Compound; Symmetry; System; Theory; Remark; Result
AgIn5; P-62m; -; r2SCAN+SOC; -; mean density of states in a window of roughly ±0.2 eV centred on E_F 0.418 states/eV per atom
ScPt6In; P4/mmm, tetragonal; -; r2SCAN; -; mean density of states in a window of roughly ±0.2 eV centred on E_F 0.643 states/eV per atom
Ta10Nb; -; (001) film, about 7 Å thick ({510} on the underlying cubic axes); vdW-DF3-opt1; -; mean density of states in a window of roughly ±0.2 eV centred on E_F 1.020 states/eV per atom
La2Pt3NiIn2(11-20) surface; P3m1, trigonal; 11.4 Å thick film; optB88-vdW; -; mean density of states in a window of roughly ±0.2 eV centred on E_F 0.502 states/eV per atom
Ti4CuAg; P4/mmm, tetragonal; lattice fixed to that of Ti4AuAg; PBEsol; -; mean density of states in a window of roughly ±0.2 eV centred on E_F 0.670 states/eV per atom
PdNb2S4Se2; C2/m, monoclinic; -; rVV10; -; "mean density of states in a window of roughly ±0.2 eV centred on E_F 0.175 states/eV per atom; G_Hill 21.34 GPa; Hill-averaged Young's modulus 54.99 GPa; Hill-averaged Poisson ratio 0.289"
La5NS4; I4/mmm; (100) surface, 8.1 Å film; PBEsol; doubtful; mean density of states in a window of roughly ±0.2 eV centred on E_F 0.464 states/eV per atom
TiV2; I4/mmm, tetragonal; -; WC; -; "mean density of states in a window of roughly ±0.2 eV centred on E_F 1.518 states/eV per atom; average Fermi velocity 2.704 10⁵ m/s"
Ba2CoUO6; Fm-3m, cubic; -; optB88-vdW+U; doubtful; "mean density of states in a window of roughly ±0.2 eV centred on E_F 0.594 states/eV per atom; spin polarisation in the vicinity of the Fermi level -99.69 %"
ScHfIrCo; F-43m; +2% biaxial strain in the (110) plane, other dimensions held; LDA; -; "mean density of states in a window of roughly ±0.2 eV centred on E_F 0.760 states/eV per atom; average Fermi velocity 3.695 10⁵ m/s; spin polarisation in the vicinity of the Fermi level -8.02 %; maximum local spin moment 0.518 μ_B; E_strained − E_unstrained 14.63 meV atom⁻¹; average in-plane normal stress (+ tensile, − compressive) 7.512 GPa"
TaAg; Pm-3m, cubic; lattice fixed to that of TaRu; HSE06; -; "mean density of states in a window of roughly ±0.2 eV centred on E_F 0.280 states/eV per atom; average Fermi velocity 3.938 10⁵ m/s"
YScAl6; P-6m2, hexagonal; -; PBEsol; -; mean density of states in a window of roughly ±0.2 eV centred on E_F 0.417 states/eV per atom
TiNb2N; P4/nmm, tetragonal; -; TM; -; mean density of states in a window of roughly ±0.2 eV centred on E_F 0.744 states/eV per atom
ScMn2Ga4; I4/mmm, tetragonal; -; HSE06; -; "mean density of states in a window of roughly ±0.2 eV centred on E_F 0.440 states/eV per atom; spin polarisation in the vicinity of the Fermi level -3.45 %; maximum local spin moment 4.047 μ_B"
Cd2AuZn3; R-3m, rhombohedral; (0001) in-plane biaxial strain of +1%; BEEF-vdW; -; mean density of states in a window of roughly ±0.2 eV centred on E_F 0.253 states/eV per atom
Cs3In3As2; R-3m, rhombohedral; -; HSE06; doubtful: the average over energy may be far from the value at the Fermi level itself, and can even change the other way; mean density of states in a window of roughly ±0.2 eV centred on E_F 0.873 states/eV per atom
CaTl2Bi2; P6_3/mmc, hexagonal; -; PBEsol; -; mean density of states in a window of roughly ±0.2 eV centred on E_F 0.281 states/eV per atom
NiAlAs; F-43m, cubic; -; LDA (VWN); -; "mean density of states in a window of roughly ±0.2 eV centred on E_F 0.242 states/eV per atom; average Fermi velocity 6.052 10⁵ m/s"
Mo8Pd; I4/mmm, tetragonal; -; HSE06; -; mean density of states in a window of roughly ±0.2 eV centred on E_F 0.689 states/eV per atom
ZrNi6Al; P4/mmm; +3% biaxial strain in the (110) plane; r2SCAN-L; -; mean density of states in a window of roughly ±0.2 eV centred on E_F 0.774 states/eV per atom
LaYBi2; P4/mmm, tetragonal; -; LDA; -; mean density of states in a window of roughly ±0.2 eV centred on E_F 0.140 states/eV per atom
AgAl7; Fmmm, orthorhombic; -; r2SCAN; -; mean density of states in a window of roughly ±0.2 eV centred on E_F 0.327 states/eV per atom
Ti2SiGe; Pmmm; +3% shear strain between [001] and [100]; PBEsol; -; "mean density of states in a window of roughly ±0.2 eV centred on E_F 0.598 states/eV per atom; average Fermi velocity 3.666 10⁵ m/s; E_strained − E_unstrained 2.671 meV atom⁻¹; tangential stress 1.929 GPa"
La4CuIn3; Pmm2; -; vdW-DF3-opt1; -; mean density of states in a window of roughly ±0.2 eV centred on E_F 1.062 states/eV per atom